CrLiTe$_2$ [P-3m1, #164], up-up-down spin configuration / r²SCAN / net magnetization 0.2 μ_B/atom
B$_4$Ta$_3$ [Immm, #71] / r²SCAN / net magnetization 0.0 μ_B/atom